the strontium cadmium arsenide SrCd2As2 [P-3m1] was studied in r²SCAN+rVV10, where its enthalpy of formation equals -0.78 eV per atom.
TaW2 intermetallic [I4/mmm] was studied in PET-OMAD-S (machine-learned potential), where its VRH shear modulus G equals 94.72 GPa, its Young's modulus (Voigt–Reuss–Hill average) equals 252.4 GPa, its C11 equals 379.3 GPa, its C12 equals 192.2 GPa, its C13 equals 189.0 GPa and its C33 equals 358.2 GPa.